Calculated properties

We ran r²SCAN+rVV10 on Y₃InTe in No. 11 and found that its Fermi-level DOS projected onto Y 4d orbitals (per eV per Y atom) is 0.74, its Fermi-level DOS projected onto In 5s orbitals (per eV per In atom) is 0.005, its Fermi-level DOS projected onto In 5p orbitals (per eV per In atom) is 0.26, its Fermi-level DOS projected onto Te 5s orbitals (per eV per Te atom) is 0.008 and its Fermi-level DOS projected onto Te 5p orbitals (per eV per Te atom) is 0.066. We ran DFT (r2SCAN) on CaY2Rh9 in R-3m and found that its Fermi-level DOS projected onto Ca 3d orbitals (per eV per Ca atom) is 0.21, its Fermi-level DOS projected onto Y 4d orbitals (per eV per Y atom) is 0.23 and its Fermi-level DOS projected onto Rh 4d orbitals (per eV per Rh atom) is 1.12. We ran DFT (r2SCAN) on LaRhSb in No. 62 and found that its Fermi-level DOS projected onto La 5d orbitals (per eV per La atom) is 0.55, its Fermi-level DOS projected onto La 4f orbitals (per eV per La atom) is 0.11, its Fermi-level DOS projected onto Rh 4d orbitals (per eV per Rh atom) is 0.84, its Fermi-level DOS projected onto Sb 5s orbitals (per eV per Sb atom) is 0.033 and its Fermi-level DOS projected onto Sb 5p orbitals (per eV per Sb atom) is 0.54. When Hg₂(H₂S)(SH) in No. 1 is calculated with r²SCAN+rVV10, the Fermi-level DOS projected onto Hg 5d orbitals (per eV per Hg atom) is 0.006, the Fermi-level DOS projected onto H 1s orbitals (per eV per H atom) is 0.003 and the Fermi-level DOS projected onto S 3p orbitals (per eV per S atom) is 0.051. We ran DFT (r2SCAN) on Ca₂Rh₂CuSi₃ in No. 38 and found that its Fermi-level DOS projected onto Ca 3d orbitals (per eV per Ca atom) is 0.33, its Fermi-level DOS projected onto Rh 4d orbitals (per eV per Rh atom) is 0.27, its Fermi-level DOS projected onto Cu 3d orbitals (per eV per Cu atom) is 0.073 and its Fermi-level DOS projected onto Si 3p orbitals (per eV per Si atom) is 0.28. When Zr5Al in P4/mmm is calculated with DFT (r2SCAN), the Fermi-level DOS projected onto Zr 4d orbitals (per eV per Zr atom) is 1.06 and the Fermi-level DOS projected onto Al 3p orbitals (per eV per Al atom) is 0.28. When Ca₃Al₅ in No. 194 is calculated with DFT (r2SCAN), the Fermi-level DOS projected onto Ca 3d orbitals (per eV per Ca atom) is 0.28 and the Fermi-level DOS projected onto Al 3p orbitals (per eV per Al atom) is 0.27. When VCuZnAl in P4mm is calculated with DFT (r2SCAN), the Fermi-level DOS projected onto V 3d orbitals (per eV per V atom) is 0.59, the Fermi-level DOS projected onto Cu 3d orbitals (per eV per Cu atom) is 0.043, the Fermi-level DOS projected onto Zn 3d orbitals (per eV per Zn atom) is 0.007 and the Fermi-level DOS projected onto Al 3p orbitals (per eV per Al atom) is 0.19. We ran DFT (r2SCAN) on Ca₂Zn₂Ge₃ in No. 63 and found that its Fermi-level DOS projected onto Ca 3d orbitals (per eV per Ca atom) is 0.26, its Fermi-level DOS projected onto Zn 3d orbitals (per eV per Zn atom) is 0.007, its Fermi-level DOS projected onto Ge 4s orbitals (per eV per Ge atom) is 0.034 and its Fermi-level DOS projected onto Ge 4p orbitals (per eV per Ge atom) is 0.20. We ran DFT (r2SCAN) on NbVCr in No. 74 and found that its Fermi-level DOS projected onto Nb 4d orbitals (per eV per Nb atom) is 0.26, its Fermi-level DOS projected onto V 3d orbitals (per eV per V atom) is 0.47 and its Fermi-level DOS projected onto Cr 3d orbitals (per eV per Cr atom) is 0.47. When Fe2Pt3Zn in P4/mmm is calculated with DFT (r2SCAN), the Fermi-level DOS projected onto Fe 3d orbitals (per eV per Fe atom) is 0.76, the Fermi-level DOS projected onto Pt 5d orbitals (per eV per Pt atom) is 0.21 and the Fermi-level DOS projected onto Zn 3d orbitals (per eV per Zn atom) is 0.008. When MnAu₄Zn₅ in No. 123 is calculated with DFT (r2SCAN), the Fermi-level DOS projected onto Mn 3d orbitals (per eV per Mn atom) is 0.48, the Fermi-level DOS projected onto Au 5d orbitals (per eV per Au atom) is 0.048 and the Fermi-level DOS projected onto Zn 3d orbitals (per eV per Zn atom) is 0.005. When HfTa₄Nb₂ in No. 40 is calculated with DFT (r2SCAN), the Fermi-level DOS projected onto Hf 5d orbitals (per eV per Hf atom) is 0.47, the Fermi-level DOS projected onto Ta 5d orbitals (per eV per Ta atom) is 0.60 and the Fermi-level DOS projected onto Nb 4d orbitals (per eV per Nb atom) is 0.44. We ran DFT (r2SCAN) on YAlGe₂ in No. 139 and found that its Fermi-level DOS projected onto Y 4d orbitals (per eV per Y atom) is 0.34, its Fermi-level DOS projected onto Al 3p orbitals (per eV per Al atom) is 0.082, its Fermi-level DOS projected onto Ge 4s orbitals (per eV per Ge atom) is 0.036 and its Fermi-level DOS projected onto Ge 4p orbitals (per eV per Ge atom) is 0.17. We ran DFT (r2SCAN) on LaWON₂ in No. 14 and found that its Fermi-level DOS projected onto La 5d orbitals (per eV per La atom) is 0.053, its Fermi-level DOS projected onto La 4f orbitals (per eV per La atom) is 0.036, its Fermi-level DOS projected onto W 5d orbitals (per eV per W atom) is 0.41, its Fermi-level DOS projected onto O 2p orbitals (per eV per O atom) is 0.025 and its Fermi-level DOS projected onto N 2p orbitals (per eV per N atom) is 0.062. We ran DFT (r2SCAN) on Zr₃Zn in No. 223 and found that its Fermi-level DOS projected onto Zr 4d orbitals (per eV per Zr atom) is 1.10 and its Fermi-level DOS projected onto Zn 3d orbitals (per eV per Zn atom) is 0.018. We ran r²SCAN+rVV10 on VSI in No. 11 and found that its Fermi-level DOS projected onto V 3d orbitals (per eV per V atom) is 0.46, its Fermi-level DOS projected onto S 3p orbitals (per eV per S atom) is 0.13 and its Fermi-level DOS projected onto I 5p orbitals (per eV per I atom) is 0.20. We ran DFT (r2SCAN) on MgRhIr2 in Imma and found that its Fermi-level DOS projected onto Rh 4d orbitals (per eV per Rh atom) is 0.86 and its Fermi-level DOS projected onto Ir 5d orbitals (per eV per Ir atom) is 0.95. When La6Ir3O in Cmc21 is calculated with DFT (r2SCAN), the Fermi-level DOS projected onto La 5d orbitals (per eV per La atom) is 0.75, the Fermi-level DOS projected onto La 4f orbitals (per eV per La atom) is 0.065, the Fermi-level DOS projected onto Ir 5d orbitals (per eV per Ir atom) is 0.17 and the Fermi-level DOS projected onto O 2p orbitals (per eV per O atom) is 0.041. When Sc₃Zr₃CuTe₂ in No. 189 is calculated with DFT (r2SCAN), the Fermi-level DOS projected onto Sc 3d orbitals (per eV per Sc atom) is 0.74, the Fermi-level DOS projected onto Zr 4d orbitals (per eV per Zr atom) is 0.84, the Fermi-level DOS projected onto Cu 3d orbitals (per eV per Cu atom) is 0.11, the Fermi-level DOS projected onto Te 5s orbitals (per eV per Te atom) is 0.007 and the Fermi-level DOS projected onto Te 5p orbitals (per eV per Te atom) is 0.038. We ran DFT (r2SCAN) on V₄Rh₄Ir₅ in No. 87 and found that its Fermi-level DOS projected onto V 3d orbitals (per eV per V atom) is 1.09, its Fermi-level DOS projected onto Rh 4d orbitals (per eV per Rh atom) is 0.72 and its Fermi-level DOS projected onto Ir 5d orbitals (per eV per Ir atom) is 0.53. When Y6PTe5 in C2/m is calculated with r²SCAN+rVV10, the Fermi-level DOS projected onto Y 4d orbitals (per eV per Y atom) is 0.85, the Fermi-level DOS projected onto P 3p orbitals (per eV per P atom) is 0.021, the Fermi-level DOS projected onto Te 5s orbitals (per eV per Te atom) is 0.003 and the Fermi-level DOS projected onto Te 5p orbitals (per eV per Te atom) is 0.060. When HfCo₆As₄ in No. 187 is calculated with DFT (r2SCAN), the Fermi-level DOS projected onto Hf 5d orbitals (per eV per Hf atom) is 0.29, the Fermi-level DOS projected onto Co 3d orbitals (per eV per Co atom) is 0.41, the Fermi-level DOS projected onto As 4s orbitals (per eV per As atom) is 0.026 and the Fermi-level DOS projected onto As 4p orbitals (per eV per As atom) is 0.14. We ran DFT (r2SCAN) on Nb₂IrB₂ in No. 127 and found that its Fermi-level DOS projected onto Nb 4d orbitals (per eV per Nb atom) is 1.14, its Fermi-level DOS projected onto Ir 5d orbitals (per eV per Ir atom) is 0.70 and its Fermi-level DOS projected onto B 2p orbitals (per eV per B atom) is 0.10.